Calculations on AgCo2Sn4 (R-3m) with PET-OMat-S (machine-learned potential) yield a cell volume (hexagonal axes) of 424.0 Å³ and a number of formula units Z of 3.
With DFT-PBEsol, we obtain for Li2Co3NbO8 (R-3m) a volume of the unit cell (hexagonal axes) of 397.7 Å³ and a number of atoms in the cell of 42.
With DFT-r2SCAN, we obtain for SrZrO3 (R-3) a cell volume (hexagonal axes, 30 atoms) of 449.4 Å³.
With DFT-HSE06, we obtain for LaCu3S3 (P-31m) a cell volume of 268.0 Å³ and a number of formula units Z of 2.